First-principles data

Crystal	Symmetry	Functional	Remark	Total magnetic moment [μB/formula unit]
cubic GeS	Fm-3m, No. 225	r2SCANh	-	0.00
TeCl2	C2	r2SCAN+rVV10	-	0.00
B₂CrNb₃SiW	Fmm2, No. 42	DFT (r2SCAN)	-	0.00
N₂NaNb	P2₁/c, No. 14	DFT (r2SCAN)	-	0.00
F₆InNaTl₂	Fm-3m, No. 225	hybrid DFT (HSE06)	-	0.00
GaS	R-3m	r2SCAN+D4	-	0.00
BaCoNiO₆Sr	F-43m, No. 216	hybrid DFT (HSE06)	another spin order may be lower	5.0
MnPtPdNi	Pmmm	DFT (PBEsol)	-	4.55
Au₂Hg	Cmcm, No. 63	r2SCAN+D4	-	0.00
Mn₂Te₂Zr₇	Imm2, No. 44	DFT (r2SCAN)	-	0.00
Na2US3	C2/m	r2SCAN+SOC	-	1.88
NiPd2Fe	P4/mmm	MVS	-	4.73
NiO₃Zr	R-3, No. 148	PBEsol0	other calculations of this phase find no net moment	2.0
MoTlOCl4	C2	hybrid DFT (HSE06)	another spin order may be lower	1.00
Al₂B₂CoFe₂	Cmmm, No. 65	DFT (r2SCAN)	the magnetic order is undecided	0.00
GeS₄Sn	Pban, No. 50	r2SCAN+rVV10	-	0.00
Mn₃O₈V₃	P-1, No. 2	DFT (r2SCAN)	-	4.00
VCl₂·2H₂O	Cmcm, No. 63	r2SCAN+rVV10	-	0.00
CoO₃Ra	P6₃/mmc, No. 194	r2SCAN+U	-	0.00
EuRh₂Si₂	I4/mmm, No. 139	DFT (r2SCAN)	-	0.00
Co₂Pd₅Sn	I4/mmm, No. 139	DFT (r2SCAN)	another spin order may be lower	4.81
ClK₂NbO₃	Aem2, No. 39	r2SCAN+rVV10	-	0.00
Li₂O₆WZr	R3, No. 146	DFT (r2SCAN)	-	0.00
Mg2TaN3	Imm2	DFT (PBE)	-	0.00
Co₃Ni₂Ta₂	C2/m, No. 12	DFT (r2SCAN)	-	2.91
Li2GeSe3	Imm2	r2SCAN+rVV10	-	0.00
CrO₆Sn₂	P-31m, No. 162	r2SCAN+U+rVV10	-	2.00
LuIr2P2	I4/mmm	DFT (r2SCAN)	-	0.00
Cl₁₂Cs₃Sn₄	Im-3m, No. 229	r2SCAN+rVV10	-	0.00
MgMn₃O₄	P-43m, No. 215	r2SCAN+U	-	0.00
BHf₅N₄	I4/m, No. 87	DFT (r2SCAN)	-	0.00
In₃NbTi₄	I4/mmm, No. 139	DFT (r2SCAN)	-	0.00